Computed values

r2SCAN predicts that NaCl-type thulium bismuthide has a high-energy cut-off of the phonon spectrum of 17 meV.
r2SCAN predicts that AlC<sub>2</sub>Mo<sub>2</sub>Sc MAX phase has a high-energy cut-off of the phonon spectrum of 83 meV.
r2SCAN gives Al<sub>9</sub>Co<sub>3</sub>Si (space group P6<sub>3</sub>/mmc, no. 194) a high-energy cut-off of the phonon spectrum of 55 meV.
r2SCAN gives AsCuSiZr (space group P4/nmm, no. 129) a high-energy cut-off of the phonon spectrum of 41 meV.
PBEsol + SOC predicts that Ba<sub>2</sub>Bi<sub>3</sub> (space group Immm, no. 71) has a high-energy cut-off of the phonon spectrum of 13 meV.
r2SCAN gives GaSi<sub>3</sub>Y<sub>3</sub> (space group Imm2, no. 44) a high-energy cut-off of the phonon spectrum of 50 meV.
PBEsol + SOC gives Sb<sub>4</sub>Ta<sub>5</sub> (space group I4/m, no. 87) a high-energy cut-off of the phonon spectrum of 28 meV.
r2SCAN gives AlB2-type hafnium diboride (space group P6/mmm, no. 191) a high-energy cut-off of the phonon spectrum of 100 meV.
r2SCAN gives IrLaRh (space group Imma, no. 74) a high-energy cut-off of the phonon spectrum of 27 meV.
PBEsol + SOC gives MoPd2Au (space group P4/mmm) a high-energy cut-off of the phonon spectrum of 29 meV.
r2SCAN gives Hf4AlAs (space group I422) a high-energy cut-off of the phonon spectrum of 44 meV.
r2SCAN predicts that InPd<sub>2</sub> (space group Pnma, no. 62) has a high-energy cut-off of the phonon spectrum of 25 meV.
r2SCAN predicts that CNSc<sub>4</sub>Sn<sub>2</sub> (space group P-3m1, no. 164) has a high-energy cut-off of the phonon spectrum of 75 meV.
r2SCAN predicts that L10 PdZn has a high-energy cut-off of the phonon spectrum of 28 meV.